Computed values

Task: estimate the r²SCAN result for Al<sub>4</sub>Ge<sub>2</sub>SiBS<sub>4</sub> (P3m1, no. 156).
Answer: mass density 2.87 g/cm^3, formation energy ΔE<sub>cp</sub> relative to the most competing phases 110 meV/atom and DOS at the Fermi level 0.07 per eV per atom

Task: estimate the r²SCAN result for La3Tm (Pm-3m).
Answer: absolute ratio of negative- to positive-Grüneisen mode contributions to thermal expansion at 300 K, calculated with r²SCAN 8 % and r2SCAN full-QHA average linear CTE at 300 K 7.4 ppm/°C

Q: What does HSE06 give for a vacant aluminum site adjacent to zirconium substituting for aluminum in 2H-AlN?
A: The net magnetic moment of the defect with charge 0 is 2 μ_B, the net magnetic moment of the defect with charge -1 is 1 μ_B and the net magnetic moment of the defect with charge -2 is 0 μ_B.

Q: What does r²SCAN give for NiRh<sub>2</sub> (Immm, no. 71)?
A: The imaginary dielectric function ε<sub>2</sub> (interband only) at 3 eV is 17 and the imaginary dielectric function ε<sub>2</sub> (interband only) at 5 eV is 4.9.